DFT results

| crystal | symmetry | case | functional | remark | result |
|---|---|---|---|---|---|
| Ta₂NbIr intermetallic | P4/mmm, no. 123 | - | HSE06 | - | lowest optical phonon at the zone centre (negative if imaginary) 108.4 cm⁻¹ |
| polar orthorhombic hafnia | - | neutral O vacancy (V_{O}) (on the site with bonds of Hf 2.03, Hf 2.14, Hf 2.14 Å), net charge 0 | r2SCAN | this method missed its lab check | formation energy (against half a free O2 molecule) 6.85 eV |